First-principles data

Compound  Symmetry  Case  Functional  Work function Φ [eV]
La4Zn3Ga  R-3m  (11-20) surface, 10.4 Å film  r²SCAN  2.85
(001) LaRhIrGe2 surface  P4/nmm  top layer Ge, then 2 Rh  r²SCAN  4.97
Zr2Ag  I4/mmm  (105) surface  r2SCAN+rVV10  3.84
Y$_2$SbTe$_4$  R-3m, No. 166  (0001) surface  r2SCAN+rVV10  4.78
Ni3Ga2Al  P4/mmm  (110) surface, 4.0 Å film  HSE  4.80
SrMg$_2$Au  Cmcm, No. 63  (001) surface, Mg-terminated, with SrAu beneath  r²SCAN  3.28
MnNi$_6$Ge  P4/mmm, No. 123  (001) surface, terminated by 4 Ni, with MnNi$_2$Ge beneath  r²SCAN  4.75
Nb$_5$Sn$_2$Te$_2$  C2/m, No. 12  (10-1) surface  r2SCAN+rVV10  4.01
Ni$_2$Cu  C2/c, No. 15  (001) surface, 4.0 Å film  r2SCAN+rVV10  4.90
LaZnIn$_5$  P4/mmm, No. 123  (001) surface, LaIn-terminated, with 2 In beneath  r²SCAN  2.66
SrAgZn  Imm2, No. 44  (101) surface, terminated by a half layer of Ag, with Sr beneath  r²SCAN  3.21
Ti5Se  C2/m  (001) surface  r²SCAN  3.58
MgPdIn  F-43m, No. 216  (210) surface  r2SCAN+rVV10  4.12
Ru3Ga2Al  Cmmm  (100) surface, 6.3 Å film  AM05  4.53
NbV$_6$Mo$_2$  -  thin (001)-oriented layer, about 9 Å thick (on the ordered crystal's own axes), with Cr for the outermost V  vdW-DF-cx  3.70
Cr$_3$TeSe$_2$  Cmcm, No. 63  (150) surface  r2SCAN+rVV10  4.56